DFT results

Sc2ZnIn2 (space group Amm2) by r²SCAN => unit-cell volume 208.3 Å³, number of atoms in the cell 10, volume per atom 20.83 Å³
RbK₂UTe₄ (space group No. 10) by r2SCAN+rVV10 => unit cell volume (8 atoms) 317.5 Å³
SO₃ (space group No. 182) by PET-OMat-S (machine-learned potential) => cell volume V 61.96 Å³, number of atoms in the cell 8
B₄N₂PAs (space group No. 156) by GFN1-xTB (tight binding) => unit-cell volume (8 atoms) 75.01 Å³, volume per atom 9.376 Å³
Rb₂Te₃ (space group No. 71) by r2SCAN+rVV10 => unit cell volume (10 atoms) 390.5 Å³
Mg₂HgGe (space group No. 225) by r²SCAN => cell volume V 319.5 Å³, number of atoms in the cell 16
NbReS₄ (space group No. 187) by rev-vdW-DF2 => unit cell volume 109.9 Å³, number of formula units Z 1, volume per atom 18.32 Å³
Hf3Au2 (space group I4/mmm) by PBEsol => unit-cell volume (Z = 2) 194.4 Å³
GaScAl₂N₄ (space group No. 8) by r²SCAN => cell volume V (16 atoms) 149.8 Å³, volume per atom 9.364 Å³
MnS₂ (space group No. 58) by AM05 => volume of the conventional unit cell 80.42 Å³, number of formula units Z 2
Fe₂O₃ (space group No. 15) by r2SCAN+U => cell volume (40 atoms) 423.2 Å³
ZrNiSi₄ (space group No. 166) by PBE => unit cell volume (hexagonal axes) 286.8 Å³, number of atoms in the cell 18
zinc-blende GaSb (space group No. 216) by vdW-DF2 => conventional cell volume (8 atoms) 270.2 Å³, volume per atom 33.77 Å³
TaNbC₂ (space group No. 160) by SevenNet-0 (machine-learned potential) => volume of the conventional unit cell (hexagonal axes, 12 atoms) 139.5 Å³
Cu₇Zn₄Sn (space group No. 2) by r²SCAN => unit cell volume (12 atoms) 156.2 Å³
InTaS4 (space group P2/c) by r2SCAN+rVV10 => cell volume (12 atoms) 264.6 Å³